First-principles data

PBEsol+D3(BJ)-ATM gives ZnSe [P4/nmm] a unit cell volume (4 atoms) of 80.95 Å³ and a volume per atom of 20.24 Å³.
r2SCAN+rVV10 predicts that K5CuSb2 [R-3m] has a unit cell volume (hexagonal axes) of 838.1 Å³ and a number of formula units Z of 3.
SevenNet-l3i5 (machine-learned potential) predicts that AuGaO3 [C2/c] has a unit cell volume of 254.3 Å³ and a number of formula units Z of 4.
DFT (r2SCAN) gives Mg9Cu4 [I4/mmm] a unit cell volume (Z = 2) of 465.4 Å³.
r2SCAN+U predicts that Bi2AuPuO8 [P-1] has a unit cell volume (12 atoms) of 178.0 Å³.
rev-vdW-DF2 gives NbS2 [P63/mmc] a unit cell volume of 226.1 Å³, a number of atoms in the cell of 12 and a volume per atom of 18.84 Å³.
DFT (PBEsol) gives Ge2SSe [P4/nmm] a unit cell volume of 162.4 Å³ and a number of formula units Z of 2.
DFT (r2SCAN) gives Th3N4 [I-43d] a unit cell volume of 445.8 Å³ and a number of atoms in the cell of 28.
DFT (r2SCAN) gives TaMoCr2C2 [Pm] a unit cell volume (Z = 1) of 68.65 Å³.
PBEsol+D3 predicts that CsKSn2O3 [C2] has a unit cell volume (28 atoms) of 631.3 Å³ and a volume per atom of 22.55 Å³.
DFT (r2SCAN) predicts that ordered CdS0.75Se0.25 [P3m1] has a unit cell volume of 210.3 Å³ and a number of atoms in the cell of 8.
optPBE-vdW predicts that BaSeSO6 [R3] has a unit cell volume (hexagonal axes, Z = 3) of 588.6 Å³.
DFT (r2SCAN) gives YAgAs [P4/nmm] a unit cell volume (Z = 6) of 396.7 Å³ and a volume per atom of 22.04 Å³.
r2SCAN+rVV10 gives La(CN2)F [Cmcm] a unit cell volume of 262.2 Å³ and a number of atoms in the cell of 20.
optB88-vdW predicts that IrAsI [P3m1] has a unit cell volume (Z = 1) of 73.81 Å³.
r2SCAN0 predicts that defect chalcopyrite HgGa2S4 [I-4] has a unit cell volume of 317.0 Å³ and a number of formula units Z of 2.
N12 predicts that Li2MgPbSe3S [P1] has a unit cell volume of 200.6 Å³, a number of formula units Z of 1 and a volume per atom of 25.07 Å³.
MACE-MPA-0 (machine-learned potential) predicts that SnGeSi2O8 [C2] has a unit cell volume (24 atoms) of 402.1 Å³.
DFT (r2SCAN) predicts that LiCaNi2Ge2 [P-3m1] has a unit cell volume (Z = 1) of 96.72 Å³ and a volume per atom of 16.12 Å³.
rVV10 gives roquesite (CuInS2) a unit cell volume of 354.1 Å³, a number of formula units Z of 4 and a volume per atom of 22.13 Å³.
PET-OMat-S (machine-learned potential) gives Zr2TiWSi4 [Pmm2] a unit cell volume of 133.2 Å³ and a number of atoms in the cell of 8.
r2SCAN+rVV10+SOC gives MgHg2S3 [Cm] a unit cell volume of 583.8 Å³ and a number of formula units Z of 4.
PET-OMat-S (machine-learned potential) predicts that SrCP2 [R-3m] has a unit cell volume (hexagonal axes) of 375.6 Å³, a number of formula units Z of 3 and a volume per atom of 31.30 Å³.
MACE-MPA-0 (machine-learned potential) predicts that ilmenite-type CuVO3 [R-3] has a unit cell volume (hexagonal axes) of 315.6 Å³ and a number of atoms in the cell of 30.